Formula & Space group & Case & Theory & Surface energy per unit area [J/m²] \\
\hline
W3Si4 & I4/mmm & (101) surface, ending in Si over W, Si, W, Si and W & r²SCAN & 2.84 \\